First-principles data

[MACE-MPA-0 (machine-learned potential)] TaNbN2 (Imm2): unit-cell volume (8 atoms) = 87.33 Å³
[hybrid DFT (HSE06)] Au₃Ta₅ (#123): unit-cell volume (Z = 1) = 140.0 Å³
[DFT (r2SCAN)] TiHgO₃ (#161): unit-cell volume (hexagonal axes, 30 atoms) = 345.9 Å³
[r2SCAN+U] Fe₄MnLiK₄O₁₀ (#122): unit-cell volume = 1160 Å³, number of atoms in the cell = 80
[WC] NaTl2AlF6 (Fm-3m): unit-cell volume (40 atoms) = 573.6 Å³, volume per atom = 14.34 Å³
[MACE-MPA-0 (machine-learned potential)] MgCdGa4O8 (R3m): unit-cell volume (hexagonal axes) = 475.3 Å³, number of atoms in the cell = 42
[PET-OMAD-S (machine-learned potential)] ZnGeN₂ (#166): unit-cell volume (hexagonal axes, Z = 3) = 113.6 Å³
[SevenNet-0 (machine-learned potential)] ZnBa₂N₂ (#139): unit-cell volume (10 atoms) = 232.1 Å³
[DFT (r2SCAN)] RuRbCsO₄ (#62): unit-cell volume (28 atoms) = 590.0 Å³
[SevenNet-l3i5 (machine-learned potential)] LiCuPbN2 (P-4m2): unit-cell volume (Z = 1) = 67.92 Å³
[DFT (r2SCAN)] Pb5Se4Te (I4/mmm): unit-cell volume = 612.3 Å³, number of formula units Z = 2, volume per atom = 30.62 Å³
[DFT (PBEsol)] Zr₃Ta₂CN₄ (#38): unit-cell volume (Z = 2) = 232.7 Å³
[DFT (r2SCAN)] AcTlSe₂ (#194): unit-cell volume (Z = 2) = 277.8 Å³
[r2SCAN+D3(BJ)-ATM] AlZnPdRh (#99): unit-cell volume (4 atoms) = 53.94 Å³
[r2SCAN+rVV10] Bi₂La (#139): unit-cell volume = 395.6 Å³, number of formula units Z = 4
[DFT (r2SCAN)] Ti₄SbAs₂P (#164): unit-cell volume = 143.6 Å³, number of formula units Z = 1
[DFT (r2SCAN)] GaScY (#62): unit-cell volume (12 atoms) = 287.6 Å³, volume per atom = 23.97 Å³
[DFT (r2SCAN)] ordered AlSe₀.₂₅S₀.₇₅ (#6): unit-cell volume = 192.3 Å³, number of atoms in the cell = 8
[rVV10] C₂H₆N₄Se₂ (#14): unit-cell volume = 318.4 Å³, number of atoms in the cell = 28
[PET-OMat-S (machine-learned potential)] In₄Cu₄La₃ (#217): unit-cell volume = 515.8 Å³, number of formula units Z = 2
[DFT (LDA)] tetragonal scheelite VBiO₄: unit-cell volume = 298.0 Å³, number of atoms in the cell = 24
[DFT (PBE)] GeWO₅ (#38): unit-cell volume (14 atoms) = 179.6 Å³
[DFT (r2SCAN)] VCu₂RbS₄ (#40): unit-cell volume (32 atoms) = 736.3 Å³, volume per atom = 23.01 Å³
[DFT (LDA)] AlN: unit-cell volume (4 atoms) = 40.59 Å³
[r2SCAN+D4] ZrO₄H₄ (#65): unit-cell volume (Z = 2) = 141.5 Å³
[DFT (PBEsol)] MnP₂O₆ (#162): unit-cell volume (Z = 1) = 82.40 Å³, volume per atom = 9.155 Å³
[SCAN] SrNa₂GeS₄ (#161): unit-cell volume (hexagonal axes, Z = 18) = 3313 Å³, volume per atom = 23.01 Å³
[DFT (r2SCAN)] InMgCl₃ (#221): unit-cell volume (Z = 1) = 123.0 Å³
[r2SCAN+SOC] Mg₂Si₂P₃Bi (#5): unit-cell volume (Z = 2) = 372.2 Å³, volume per atom = 23.27 Å³
[DFT (r2SCAN)] CdGePAs (P1): unit-cell volume = 381.4 Å³, number of formula units Z = 4
[DFT (r2SCAN)] Ag₄YLa₅ (#123): unit-cell volume (10 atoms) = 294.0 Å³
[r2SCAN+rVV10] Ir₂CoS₄ (#227): unit-cell volume (56 atoms) = 953.7 Å³